DFT results

| Formula | Symmetry | System | Functional | Remark | Result |
|---|---|---|---|---|---|
| AgCu2Se3 | Cc, no. 9 | - | r2SCAN meta-GGA | - | volume 21.8 Å³ per atom |
| Sc2O2Te | I4/mmm | - | r2SCAN meta-GGA | - | energy above hull 47 meV/atom; cohesive energy 6.21 eV/atom; density 5.11 g/cm³; formation energy with spin-orbit coupling -3.002 eV/atom |
| RaUAs2 | R-3m, no. 166 | - | r2SCAN+rVV10 | - | site moments (U) 2.10 μB; site moments (As) -0.11 μB |
| Y2CoC4 | Ibam, no. 72 | - | r2SCAN meta-GGA | - | site moments (Co) 0.74 μB |
| Dy2AlGe2 | P4/mbm, no. 127 | Dy vacancy diffusion, path: the easiest | r2SCAN on a learned potential's paths | - | migration barrier 2.37 eV |
| In4GaP4As | I-4m2, no. 119 | - | r2SCAN meta-GGA | - | transverse speed of sound in a polycrystal 2.751 km/s; elastic Debye temperature 311.6 K |
| Te0.77Se0.13Ge0.1 glass | - | - | r2SCAN+rVV10 | a learned potential made the glass; this method failed its lab check; its conductivities tend to be low | Allen-Feldman thermal conductivity (100 K) 0.121 W/(m K); Allen-Feldman thermal conductivity (150 K) 0.124 W/(m K); Allen-Feldman thermal conductivity (200 K) 0.126 W/(m K); Allen-Feldman thermal conductivity (250 K) 0.126 W/(m K); Allen-Feldman thermal conductivity (400 K) 0.127 W/(m K); Allen-Feldman thermal conductivity (500 K) 0.127 W/(m K) |
| Ag4C2SO5 | Pm | - | r2SCAN meta-GGA | - | formation energy -0.71 eV per atom |